| crystal | space group | theory | result |
|---|---|---|---|
| As1 Au1 Cu2 S1 Se3 | Cm, No. 8 | PBE+D4 | cell volume V (16 atoms) 349.1 Å³; volume per atom 21.82 Å³ |
| C1 Ge3 Nb2 Si2 | Fmm2, No. 42 | PET-OMat-S (machine-learned potential) | volume of the conventional unit cell (Z = 4) 568.0 Å³; volume per atom 17.75 Å³ |